r2SCAN+U gives manganese(IV) sulfate (Mn(SO4)2) in R3 an effective density of valence states at 300 K of 1.5e+21 per cm³, a distance to the next valence band of its spin of 0.00 eV and a distance to the valence top of the other spin of 0.02 eV.
r2SCAN+U gives Rb2LiTiF6 in Immm an effective density of valence states at 300 K of 6.5e+20 per cm³.
DFT (r2SCAN) gives CdFeCr4S8 in F-43m an effective density of valence states at 300 K of 2.6e+20 per cm³, a distance to the next valence band of its spin of 0.81 eV and a distance to the valence top of the other spin of 0.66 eV.
DFT (r2SCAN) gives Ra2AmF8 in C2/m an effective density of valence states at 300 K of 6.3e+20 per cm³, a distance to the next valence band of its spin of 0.03 eV and a distance to the valence top of the other spin of 0.78 eV.
r2SCAN+rVV10 gives C3HF6KO4S2 in C2/c an effective density of valence states at 300 K of 2.2e+21 per cm³ and a distance to the next valence band of 0.00 eV.
DFT (r2SCAN) predicts that Sr2NpPuO6 in P2_1/c has an effective density of valence states at 300 K of 9.6e+19 per cm³, a distance to the next valence band of its spin of 0.00 eV and a distance to the valence top of the other spin of 2.37 eV.
r2SCAN+rVV10 gives Rb4NpPu3Te8 in R-3m an effective density of valence states at 300 K of 2.3e+19 per cm³, a distance to the next valence band of its spin of 0.04 eV and a distance to the valence top of the other spin of 0.69 eV.
r2SCAN+rVV10 predicts that K3TlPu2S6 in C2/m has an effective density of valence states at 300 K of 1.3e+20 per cm³, a distance to the next valence band of its spin of 0.36 eV and a distance to the valence top of the other spin of 0.11 eV.
r2SCAN+rVV10 predicts that KLaPaS4 in Imma has an effective density of valence states at 300 K of 5.1e+20 per cm³, a distance to the next valence band of its spin of 0.00 eV and a distance to the valence top of the other spin of 2.21 eV.
r2SCAN+rVV10 predicts that KBa4Cl10 in C2/m has an effective density of valence states at 300 K of 3.1e+20 per cm³, a distance to the next valence band of its spin of 0.34 eV and a distance to the valence top of the other spin of 0.29 eV.
DFT (r2SCAN) predicts that Ag3(AsO4)2 in P1 has an effective density of valence states at 300 K of 1.5e+20 per cm³, a distance to the next valence band of its spin of 0.16 eV and a distance to the valence top of the other spin of 0.10 eV.
r2SCAN+U gives SrZnMnF6 in P312 an effective density of valence states at 300 K of 1.3e+21 per cm³, a distance to the next valence band of its spin of 0.00 eV and a distance to the valence top of the other spin of 2.11 eV.
DFT (r2SCAN) predicts that Cs2PuO2(OH)2 in P-1 has an effective density of valence states at 300 K of 7.7e+20 per cm³, a distance to the next valence band of its spin of 0.16 eV and a distance to the valence top of the other spin of 1.94 eV.
DFT (r2SCAN) gives Ba2CaCuGa2F14 in C2/c an effective density of valence states at 300 K of 1.4e+21 per cm³, a distance to the next valence band of its spin of 0.00 eV and a distance to the valence top of the other spin of 0.79 eV.
DFT (r2SCAN) gives YbCmV2O8 in I-4m2 an effective density of valence states at 300 K of 8.4e+20 per cm³, a distance to the next valence band of its spin of 0.00 eV and a distance to the valence top of the other spin of 0.90 eV.
r2SCAN+U predicts that MgCr3O(PO4)3 in P2_1/m has an effective density of valence states at 300 K of 5.1e+20 per cm³, a distance to the next valence band of its spin of 0.60 eV and a distance to the valence top of the other spin of 0.57 eV.